At the DFT-PBE level, lead fluoride (PbF4) (space group I4122) shows a net magnetic moment of 0.00 μB/formula unit.
At the DFT-r2SCAN level, rubidium palladium phosphide (RbPd2P2) (space group I4/mmm) shows a net moment per formula unit of 0.00 μB.
According to DFT-r2SCAN, PaTaTc2 intermetallic (space group Fm-3m) has a total magnetic moment of 0.00 μB/formula unit.
At the DFT-r2SCAN level, ThSiN (space group R-3m) shows a total spin moment of 0.00 μB/formula unit.
According to DFT-r2SCAN, magnesium titanium nitride (MgTi6N3) (space group R-3m) has a total magnetization of 1.08 μB per formula unit.
At the DFT-r2SCAN level, barium thulium telluride (BaTm2Te4) (space group Pnma) (remark: 4f moments left out) shows a magnetic moment of 0.00 μB per formula unit.
At the DFT-r2SCAN level, Rb2Zn(CO3)2 (space group R-3m) shows a net moment per formula unit of 0.00 μB.
According to DFT-r2SCAN, EuYbPCl (space group R-3m) (remark: the magnetic order is undecided) has a magnetic moment of 0.00 μB per formula unit.
At the DFT-r2SCAN level, CoCu intermetallic (space group R-3m) (remark: other calculations of this phase find no net moment) shows a net moment per formula unit of 1.77 μB.
According to DFT-HSE06, TiNbO4 (space group I-4m2) has a total spin moment of 0.92 μB per formula unit.
According to DFT-PBE, AgCo2Ni intermetallic (space group I4/mmm) (remark: another spin order may be lower) has a net magnetic moment of 4.02 μB per formula unit.
At the DFT-r2SCAN level, Ti2Ni5 intermetallic (space group R-3m) (remark: another spin order may be lower) shows a magnetic moment of 2.41 μB per formula unit.
According to DFT-r2SCAN, MoRh7 intermetallic (space group P-6m2) has a net magnetic moment of 0.00 μB per formula unit.
According to WC, L10 FeNi (space group P4/mmm) has a magnetic moment of 3.2 μB/formula unit.
According to DFT-PBE, lithium vanadium oxide (LiVO2) (space group Cm) has a total magnetic moment per formula unit of 0.00 μB.
According to DFT-PBEsol, barium strontium oxide (Ba5SrO6) (space group C2/m) has a total spin moment of 0.00 μB per formula unit.
At the r2SCAN+rVV10 level, WCd2S4Br2 (space group Cm) shows a total spin moment of 0.00 μB/formula unit.
At the PBE+D3 level, SF9As (space group P63) shows a magnetic moment of 0.00 μB/formula unit.
According to DFT-r2SCAN, Nb2FeCo intermetallic (space group Cm) (remark: the magnetic order is undecided) has a net moment per formula unit of 2.66 μB.
According to DFT-r2SCAN, NiY4Se2S (space group P2/m) has a total spin moment of 0.00 μB/formula unit.
At the r2SCANh level, NaBi3Ge5O18S (space group P1) shows a magnetic moment of 0.00 μB per formula unit.
At the r2SCAN+U level, cesium barium cobalt fluoride (CsBa2Co2F11) (space group I4/mmm) shows a net moment of 0.00 μB/formula unit.
At the r2SCAN+rVV10 level, Cs2NaMo3O9F3 (space group R3) shows a total spin moment per formula unit of 0.00 μB.
According to DFT-r2SCAN, MnFe5Al6 intermetallic (space group Cmmm) has a magnetic moment of 0.47 μB per formula unit.